Calculated properties

Within r2SCAN, BaAu2SnSi (P4/nmm, #129) is found to have a wavelength of the reflectance dip of 620 nm and a reflectance at the dip of 46 %.
Within r²SCAN+SOC, Zr2Mo3Al (R-3m, #166) is found to have an electronic density of states near the Fermi level (within about 0.2 eV) of 0.872 states/eV per atom.
Ag2NiMnO4 (P2/m, #10) was studied in r²SCAN+U, where its electron mass parallel to the b-axis equals 0.67 mₑ, its conduction-band effective mass at 4° from [10−1] equals 1.4 mₑ and its conduction-band effective mass at 8° from [101] equals 1.6 mₑ.
Cs2TlGeCl5 (Cmc21, #36) was studied in r²SCAN+rVV10, where its closest Ge–Cl contact distance equals 2.33 Å, its closest Tl–Cl contact distance equals 2.96 Å and its closest Cs–Cl contact distance equals 3.39 Å.
Within r2SCAN, MnGa (Cmcm, #63) (applied [100]–[010] shear of +3.6%) is found to have a mean nearest-neighbour (NN) spacing of 2.545 Å, a shortest Mn–X distance (X in the first shell) of 2.545 Å and a distance from manganese to the furthest atom in its first coordination sphere of 3.067 Å.
HfTiGe2Sb2 (P4mm, #99) was studied in r2SCAN, where its cell volume per atom equals 19.8 Å³ per atom.
Within HSE06, CdPb2SSe2 (Cmc21, #36) is found to have a computed VBM–CBM gap of 1.62 eV.
Y2VO4(PO4) (I-4m2, #119) was studied in G0W0 from r²SCAN, where its lowest direct r2SCAN+G0W0 bandgap equals 5.87 eV and its lowest direct bandgap relative to the fundamental bandgap (one-shot GW from r2SCAN) equals 0.00 eV.